Computed values

lead pyroantimonate in Imma, No. 74
functional: TM
unit cell volume (44 atoms): 617.8 Å³